Simulation summary

monoclinic RbGaBr3 (No. 12)
functional: PET-OMat-S (machine-learned potential)
unit cell volume (20 atoms): 806.8 Å³

tetragonal NbRh (No. 123)
functional: optB88-vdW
unit-cell volume: 31.67 Å³
number of atoms in the cell: 2

CaAgSn (P-6m2)
functional: r2SCAN
volume of the unit cell: 73.71 Å³
number of atoms in the cell: 3

monoclinic Si2GeP4 (No. 11)
functional: PBE
cell volume V (Z = 2): 317.4 Å³

orthorhombic Ni2AgIn3 (No. 65)
functional: MACE-MPA-0 (machine-learned potential)
cell volume: 233.0 Å³
number of formula units Z: 2

tetragonal BeGa2SiN4 (No. 121)
functional: OFR2
unit cell volume (16 atoms): 157.8 Å³

trigonal Mo2TiS3Se3 (No. 156)
functional: rVV10
cell volume V: 180.8 Å³
number of formula units Z: 1

cubic KTl4Np3O12 (No. 229)
functional: r2SCAN
unit cell volume (Z = 2): 669.6 Å³

trigonal Ti2WC2Si (No. 156)
functional: r2SCAN+SOC
unit cell volume: 143.3 Å³
number of atoms in the cell: 12

trigonal NiPtBi2 (No. 164)
functional: HSEsol
unit-cell volume: 80.98 Å³
number of formula units Z: 1

trigonal InGa3P3Sb (No. 156)
functional: PBEsol+D3(BJ)
cell volume V (8 atoms): 184.0 Å³
volume per atom: 23.00 Å³

tetragonal MgZn4O5 (No. 119)
functional: PET-OMat-S+D3(BJ) (machine-learned potential)
cell volume: 241.6 Å³
number of formula units Z: 2

orthorhombic CrPd2Si3 (No. 26)
functional: r2SCAN
unit cell volume (Z = 2): 164.2 Å³

cubic Os2AlSi (No. 225)
functional: r2SCAN
cell volume (Z = 4): 206.7 Å³

cubic Pd2CuBi (No. 225)
functional: r2SCAN
conventional cell volume: 269.9 Å³
number of formula units Z: 4
volume per atom: 16.87 Å³

zinc-blende ZnSe (F-43m)
functional: vdW-DF2
volume of the unit cell: 199.6 Å³
number of formula units Z: 4

Cu4SnO4 (P1)
functional: r2SCAN+rVV10
volume of the conventional unit cell (Z = 8): 790.6 Å³

orthorhombic RuCu3Al8 (No. 21)
functional: MACE-MPA-0 (machine-learned potential)
cell volume V: 363.2 Å³
number of atoms in the cell: 24

trigonal GeBi4Se7 (No. 164)
functional: r2SCAN+rVV10
unit cell volume: 334.6 Å³
number of formula units Z: 1

LaPtGaN (P4/nmm)
functional: r2SCAN+SOC
volume of the conventional unit cell (8 atoms): 140.9 Å³

B2 AgMg
functional: AM05
cell volume: 35.57 Å³
number of atoms in the cell: 2
volume per atom: 17.79 Å³

osbornite (TiN)
functional: GFN1-xTB (tight binding)
volume of the unit cell: 73.40 Å³
number of atoms in the cell: 8

CrMoPd8 (P4/m)
functional: BEEF-vdW
remark: not the ground state
unit-cell volume (10 atoms): 155.2 Å³

trigonal Si6GeSn5 (No. 156)
functional: PBE
unit cell volume (12 atoms): 322.0 Å³